Calculated properties

alacranite (As8S9) [P2/c], interstitial H by the study of a defect in DD-RSH-CAM (with r²SCAN+rVV10's lattice and size correction) -> E$_{A}$ − E$_{VBM}$ of the defect (DD-RSH-CAM) 1.84 eV, distance of the deepest charge transition level from the closer band edge, calculated with DD-RSH-CAM 1.10 eV, interstitial H donor level below the CBM (DD-RSH-CAM) 1.10 eV, DD-RSH-CAM formation energy of H_i⁺ at the VBM referenced to H$_{2}$ gas -0.07 eV